{"formula": "rock-salt MgS", "xc": "RPBE", "volume of the unit cell [Å³]": 147.3, "number of formula units Z": 4}
{"formula": "cubic Li1 Pt2", "sg": "Fd-3m, No. 227", "xc": "PET-OMAD-S (machine-learned potential)", "volume of the unit cell (24 atoms) [Å³]": 396.0, "volume per atom [Å³]": 16.50}
{"formula": "zinc-blende HfC", "sg": "F-43m, No. 216", "xc": "optB88-vdW", "volume of the unit cell (8 atoms) [Å³]": 128.2}
{"formula": "cubic O7 Si1 Ta1 V1", "sg": "P2_13, No. 198", "xc": "r2SCAN", "volume of the unit cell (Z = 4) [Å³]": 624.8, "volume per atom [Å³]": 15.62}
{"formula": "Na3LiSe2", "sg": "P-4m2", "xc": "MACE-MPA-0 (machine-learned potential)", "volume of the unit cell (6 atoms) [Å³]": 149.8}
{"formula": "hexagonal Co1 Ni6 Pt1", "sg": "P-6m2, No. 187", "xc": "HSE06", "remark": "doubtful: the cell isn't fully relaxed", "volume of the unit cell [Å³]": 97.48, "number of atoms in the cell": 8, "volume per atom [Å³]": 12.18}
{"formula": "monoclinic O2 Sc1", "sg": "C2/m, No. 12", "xc": "HSE06", "volume of the unit cell [Å³]": 125.9, "number of formula units Z": 4}
{"formula": "rhombohedral Ca2 O5 Sc2", "sg": "R-3m, No. 166", "xc": "r2SCAN+rVV10", "volume of the unit cell (hexagonal axes, 27 atoms) [Å³]": 326.4}